r²SCAN gives SrV2O5 (Pmmn) a percentage of the positive CTE contribution offset by negative-Grüneisen modes at 300 K (r2SCAN) of 0.00 %, an αV/3 at 300 K (r2SCAN, full QHA) of 9.7 ppm/°C and an adiabatic compression heating coefficient at 300 K calculated with the r²SCAN functional of 3.75 K/GPa.